First-principles data

Crystal; Symmetry; Method; Result
LaNb2Ru2; #139; DFT-r2SCAN; "4d orbital population per Ru atom (occupied states) 7.3; occupied Ru 4d band centre relative to E_F -2.58 eV"
CuZnGa; #62; DFT-r2SCAN; "3d orbital population per Cu atom (occupied states) 9.7; occupied Cu 3d band centre relative to E_F -3.76 eV; 3d orbital population per Zn atom (occupied states) 10; occupied Zn 3d band centre relative to E_F -7.65 eV; 4s orbital population per Ga atom (occupied states) 1.5; occupied Ga 4s band centre relative to E_F -6.53 eV"